First-principles data

tetragonal Hf2Sn (I4/mcm, #140); DFT-LDA; unit cell volume: 253.2 Å³; number of atoms in the cell: 12
Co4Ni3Rh9Al8 (Pmma); r2SCAN meta-GGA; unit cell volume (48 atoms): 601.0 Å³
tetragonal La2SeF4 (P42/mnm, #136); r2SCAN meta-GGA; unit-cell volume (14 atoms): 233.2 Å³; volume per atom: 16.66 Å³
orthorhombic HfZrSi2Se2 (Imma, #74); PET-OMAD-S+D3(BJ) (machine-learned potential); conventional cell volume: 410.7 Å³; number of formula units Z: 4; volume per atom: 17.11 Å³
cubic BeAlB (F-43m, #216); r2SCAN meta-GGA; unit cell volume: 121.1 Å³; number of formula units Z: 4; volume per atom: 10.09 Å³
tetragonal Ag4CuIn (P4/mmm, #123); MACE-MPA-0 (machine-learned potential); volume of the unit cell: 107.7 Å³; number of formula units Z: 1
tetragonal Ta3MoGe4Si4 (I4mm, #107); MACE-MPA-0 (machine-learned potential); volume of the conventional unit cell: 362.3 Å³; number of formula units Z: 2
NaB2AsO6 (Fdd2); r2SCAN meta-GGA; cell volume V: 856.0 Å³; number of atoms in the cell: 80
Cs2CdGeS2O2 (C2); DFT (PBEsol); unit cell volume: 402.1 Å³; number of formula units Z: 2
orthorhombic copper cadmium germanium sulfide (Aem2, #39); r2SCAN meta-GGA; unit cell volume (32 atoms): 635.3 Å³; volume per atom: 19.85 Å³
Rb3KI4 (Cmmm); r²SCAN+D4; cell volume (16 atoms): 774.1 Å³
inverse Heusler Mn2CoSi (F-43m, #216); r2SCAN meta-GGA; cell volume V (Z = 4): 179.4 Å³
CdZnSe2 (P3m1); Stillinger-Weber (force field); unit cell volume: 100.3 Å³; number of atoms in the cell: 4
rhombohedral antimony tritelluride; OFR2; cell volume (hexagonal axes, 15 atoms): 493.9 Å³; volume per atom: 32.93 Å³
Tm5Ir4Ge10 (P4/mbm); r2SCAN meta-GGA; unit cell volume: 708.3 Å³; number of atoms in the cell: 38
cubic Mn6NiAl (Pm-3, #200); r²SCAN+rVV10; volume of the unit cell (Z = 1): 113.9 Å³; volume per atom: 14.24 Å³
monoclinic Ca5N2SeS (Cm, #8); DFT (PBEsol); cell volume: 372.3 Å³; number of formula units Z: 2
antifluorite Li2S (Fm-3m); DFT (PBE); volume of the conventional unit cell (12 atoms): 186.3 Å³
cubic mercury(II) telluride (F-43m, #216); TM; conventional cell volume: 278.3 Å³; number of formula units Z: 4
tetragonal HfSc3Ge4Sb4 (I4mm, #107); r2SCAN meta-GGA; unit-cell volume (24 atoms): 510.7 Å³
monoclinic barium orthothiosilicate (P21/m, #11); r2SCAN meta-GGA; conventional cell volume: 382.6 Å³; number of atoms in the cell: 14
La38As31Te10 (C2/m); r²SCAN+rVV10; unit-cell volume: 4960 Å³; number of atoms in the cell: 158
Mo2SbS2 (P21/m); DFT (PBE); cell volume: 193.4 Å³; number of atoms in the cell: 10
hexagonal BaIn2P2 (P63/mmc, #194); r²SCAN+rVV10; unit cell volume: 277.2 Å³; number of atoms in the cell: 10; volume per atom: 27.72 Å³
tetragonal Sc3HfZn4 (P4/mmm, #123); vdW-DF; volume of the unit cell (Z = 1): 152.2 Å³
orthorhombic Ga2SnGeS6 (Fdd2, #43); r²SCAN0; cell volume V: 3875 Å³; number of atoms in the cell: 160; volume per atom: 24.22 Å³
tetragonal Zr2Ru3In (P4/mmm, #123); PET-MAD-S 1.6 (machine-learned potential); cell volume (Z = 1): 102.4 Å³
orthorhombic InAlB2As4 (Pmm2, #25); DFT (PBEsol); cell volume: 151.5 Å³; number of formula units Z: 1
rhombohedral HgCd3S3Te (R3m, #160); r2SCAN meta-GGA; volume of the unit cell (hexagonal axes, 24 atoms): 667.6 Å³; volume per atom: 27.82 Å³
trigonal TlPtBiO6 (P312, #149); r2SCAN meta-GGA; volume of the conventional unit cell (9 atoms): 119.2 Å³
triclinic Ra4TiSi3O12 (P1, #1); HSE06 hybrid DFT; volume of the conventional unit cell (20 atoms): 354.6 Å³
monoclinic KSc2NbO6 (C2/m, #12); SevenNet-0 (machine-learned potential); conventional cell volume (Z = 4): 521.4 Å³; volume per atom: 13.04 Å³